Q: What does r2SCAN meta-GGA give for Li2AgSn2 (I4_1/amd, no. 141)?
A: The magnetic moment is 0.00 μB/formula unit.

Task: estimate the DFT (PBEsol) result for ZrCo2Al (Fm-3m) (remark: other calculations of this phase find no net moment).
Answer: magnetic moment 0.97 μB/formula unit

Task: estimate the r2SCAN+rVV10 result for CuAlSn2O6 (P1, no. 1).
Answer: net moment 0.00 μB/formula unit

Q: What does r2SCAN meta-GGA give for ZnAl4 (I4/m, no. 87)?
A: The magnetic moment is 0.00 μB per formula unit.

Task: estimate the DFT (PBE) result for YOsCl (P4/nmm).
Answer: total spin moment 0.00 μB per formula unit

Q: What does PBEsol+SOC give for LaNd2SnO (P4/mmm, no. 123) (remark: another spin order may be lower)?
A: The net moment is 7.78 μB per formula unit.

Task: estimate the r2SCAN+U result for Na2Ni2F9 (R3, no. 146) (remark: the magnetic order is undecided).
Answer: magnetic moment per formula unit 3.00 μB

Q: What does r2SCAN meta-GGA give for Bi3(TeO6)(BO3) (P6_3, no. 173)?
A: The net moment is 0.00 μB/formula unit.

Q: What does r2SCAN+rVV10 give for Cs2PdBr5 (Cmcm, no. 63) (remark: the magnetic order is undecided)?
A: The net magnetic moment is 0.00 μB/formula unit.

Q: What does DFT (PBE) give for CaPdBi (Pnma, no. 62)?
A: The net moment per formula unit is 0.00 μB.

Q: What does r2SCAN meta-GGA give for Y2TaReN6 (R3)?
A: The total spin moment is 0.00 μB/formula unit.

Task: estimate the DFT (PBE) result for TiMnCo (Imma, no. 74).
Answer: total spin moment 0.00 μB per formula unit

Q: What does r2SCAN+U give for CaNiO2 (C2/c, no. 15)?
A: The magnetic moment is 0.00 μB/formula unit.

Q: What does r2SCAN+rVV10 give for (NH4)2C4O4 (C2/m)?
A: The net magnetic moment is 0.00 μB/formula unit.

Q: What does rVV10 give for MnPdO4 (C2/m, no. 12) (remark: not the ground state)?
A: The total spin moment is 3.0 μB/formula unit.

Q: What does r2SCAN meta-GGA give for LiHo3S4 (Pm-3m, no. 221) (remark: 4f moments left out)?
A: The magnetic moment is 0.00 μB/formula unit.